RhCuZn2 in Fm-3m; DFT (r2SCAN) (remark: elastically unstable); density 9.56 g/cm³
Cu2AlCrO4 in P-3m1; r²SCAN+U; density 5.39 g/cm³; energy above competing phases 9 meV/atom
Ca2SnS4 in P-1; r²SCAN+rVV10; density 3.34 g/cm³; energy above competing phases 282 meV/atom; cohesive energy 4.25 eV/atom [measured: Ca2SnS4 (orthorhombic, Pnma): density 2.9256 g/cm³ (calculated from X-ray cell)]
InGa3PNSb2 in Pmm2; DFT (r2SCAN); density 5.598 g/cm³; mean distance to the nearest neighbour 2.391 Å; lattice constant a 3.917 Å; lattice constant b 4.061 Å; lattice constant c 11.42 Å; mean distance from the Sb site to its 4 nearest neighbours 2.676 Å
TiZrSn2P2 in P4mm; DFT (r2SCAN); density 6.076 g/cm³; mean distance to the nearest neighbour 2.630 Å; lattice constant a 3.840 Å; lattice constant c 8.125 Å; mean distance from the P site to its 5 nearest neighbours 2.738 Å
Sc4Au5Al in P4/mmm; DFT (r2SCAN); density 10.6 g/cm³
amorphous 22.3Y2O3-37.8TiO2-27SiO2-12.8Ta2O5 (mol%); r²SCAN+rVV10 (remark: a learned potential made the glass); density 5.022 g/cm³; Young's modulus 96.740 GPa; mean coordination of the cations 5.673; mean bond length 2.053 Å; formation energy -3.371 eV/atom
Ti58Mo24Si12W6 metallic glass; DFT (r2SCAN) (remark: a learned potential made the glass); density 6.66 g/cm³
AlP3O6N2 in C2; r²SCAN+rVV10; density 2.69 g/cm³; energy above competing phases 29 meV/atom; cohesive energy 5.51 eV/atom
a-Ag8Se92; r²SCAN+rVV10 (remark: a learned potential made the glass); density 4.668 g/cm³; Young's modulus 15.308 GPa; mean coordination 2.387; mean bond length 2.447 Å; formation energy 0.088 eV/atom
KVO3 in Pbcn; DFT (r2SCAN); density 2.70 g/cm³; energy above competing phases 9 meV/atom; cohesive energy 5.34 eV/atom [measured: KVO3 (orthorhombic, Pbcm): density 2.848 g/cm³ (calculated from measured cell, X-ray density)]
BaVWO6 in C2; r²SCAN+U; density 5.87 g/cm³
a-Sb19Te81; r²SCAN+rVV10 (remark: a learned potential made the glass); density 5.816 g/cm³; Young's modulus 20.290 GPa; mean coordination 2.475; mean bond length 2.884 Å; formation energy 0.062 eV/atom
MoRu4Cu in I422; DFT (r2SCAN); density 10.98 g/cm³; mean distance to the nearest neighbour 2.428 Å; lattice constant a 5.912 Å; lattice constant c 4.879 Å; mean distance from the Ru site to its 5 nearest neighbours 2.544 Å
K2TlGaTe4 in I-42m; r²SCAN+rVV10; density 5.42 g/cm³; energy above competing phases 8 meV/atom; cohesive energy 2.90 eV/atom
amorphous 38BaO-38HfO2-24ZrO2 (mol%); r²SCAN+rVV10 (remark: a learned potential made the glass); density 6.602 g/cm³; Young's modulus 75.941 GPa; mean coordination of the cations 6.354; mean bond length 2.383 Å; formation energy -3.546 eV/atom
Cu2AlSi2 in P-3m1; DFT (r2SCAN); density 4.791 g/cm³; mean distance to the nearest neighbour 2.395 Å; lattice constant a 3.966 Å; lattice constant c 5.349 Å; mean distance from the Cu site to its 8 nearest neighbours 2.519 Å
a-Ge30Te20S50; r²SCAN+rVV10 (remark: a learned potential made the glass); density 3.56 g/cm³
CaV4O11 in C2/m; DFT (r2SCAN); density 3.08 g/cm³; energy above competing phases 17 meV/atom; cohesive energy 5.90 eV/atom
Co3Sb4O6F6 in R3; r²SCAN+U; density 5.31 g/cm³
Ca3PtO4 in I4/mmm; hybrid DFT (HSE06); density 5.747 g/cm³; mean distance to the nearest neighbour 2.173 Å; lattice constant a 5.886 Å; lattice constant c 6.327 Å; mean distance from the Ca site to its first shell of neighbours 2.525 Å
FeCo5 in P-62m; DFT (r2SCAN); density 8.93 g/cm³
CsAu3 in P-62m; rev-vdW-DF2; density 9.43 g/cm³; energy above competing phases 35 meV/atom; states at Fermi level 0.31 per eV per atom
amorphous Hf86Zr8Al6 oxide; r²SCAN+rVV10 (remark: a learned potential made the glass); density 9.047 g/cm³; Young's modulus 153.471 GPa; mean coordination of the cations 6.411; mean bond length 2.096 Å; formation energy -3.700 eV/atom
ZnIn7W12O48 in P1; DFT (r2SCAN); density 5.17 g/cm³; energy above competing phases 43 meV/atom; cohesive energy 5.80 eV/atom
a-SiO0.511N0.992; r²SCAN+rVV10 (remark: a learned potential made the glass); density 2.91 g/cm³
YNi2B2C in I4/mmm; DFT (r2SCAN); density 6.183 g/cm³; mean distance to the nearest neighbour 1.854 Å; lattice constant a 3.518 Å; lattice constant c 10.41 Å; mean distance from Ni to its 4 nearest neighbours 2.080 Å [measured: a = 3.527, c = 10.553 Å (100 K)]
Mn2Ru in P63/mmc; DFT (r2SCAN); density 9.11 g/cm³
NaNi17CuIn36Sn5 in P1; DFT (r2SCAN); density 8.25 g/cm³; energy above competing phases 26 meV/atom; cohesive energy 3.27 eV/atom; states at Fermi level 0.20 per eV per atom
Se3S in P3121; DFT (r2SCAN); density 3.86 g/cm³; energy above competing phases 28 meV/atom; cohesive energy 2.61 eV/atom
Rb2(NH2)Cl in Pmn21; r²SCAN+rVV10; density 3.22 g/cm³; energy above competing phases 6 meV/atom; cohesive energy 3.12 eV/atom
HfCrSi in Pnma; DFT (r2SCAN); density 9.04 g/cm³; energy above competing phases -27 meV/atom; cohesive energy 5.44 eV/atom; states at Fermi level 0.53 per eV per atom